{"compound": "CoCuAl", "space_group": "I4mm", "method": "r²SCAN", "conventional cell volume (Z = 2) [Å³]": 69.39}
{"compound": "Ba3Sr7Ca2", "space_group": "P2/m", "method": "r²SCAN", "conventional cell volume [Å³]": 692.6, "number of atoms in the cell": 12}
{"compound": "Ge2Si", "space_group": "P3m1", "method": "GFN1-xTB (tight binding)", "conventional cell volume [Å³]": 141.2, "number of atoms in the cell": 6, "volume per atom [Å³]": 23.53}
{"compound": "SiZr2TiO8", "space_group": "I-4", "method": "PBEsol", "conventional cell volume [Å³]": 245.5, "number of formula units Z": 2}
{"compound": "TaRuFeZn", "space_group": "F-43m", "method": "LAK", "remark": "doubtful", "conventional cell volume [Å³]": 237.5, "number of formula units Z": 4}
{"compound": "titanium(IV) carbide (TiC)", "space_group": "P-6m2", "method": "PBEsol", "conventional cell volume [Å³]": 21.02, "number of atoms in the cell": 2, "volume per atom [Å³]": 10.51}
{"compound": "α-YSF", "space_group": "P4/nmm", "method": "PBEsol", "conventional cell volume (Z = 2) [Å³]": 94.43}
{"compound": "Zr2Ni7", "space_group": "C2/m", "method": "r²SCAN", "conventional cell volume (Z = 2) [Å³]": 227.3, "volume per atom [Å³]": 12.63}
{"compound": "K2MnCl5", "space_group": "P4/mmm", "method": "r2SCANh", "conventional cell volume (8 atoms) [Å³]": 230.8}
{"compound": "FrHg5Cl11", "space_group": "C2/m", "method": "r2SCAN+rVV10", "conventional cell volume (34 atoms) [Å³]": 955.7, "volume per atom [Å³]": 28.11}
{"compound": "chromic sulphate (Cr2(SO4)3)", "space_group": "R-3", "method": "r2SCAN+U", "conventional cell volume (hexagonal axes) [Å³]": 1268, "number of atoms in the cell": 102, "volume per atom [Å³]": 12.43}
{"compound": "TiSi2O6", "space_group": "C222", "method": "MACE-MPA-0 (machine-learned potential)", "conventional cell volume (18 atoms) [Å³]": 286.7}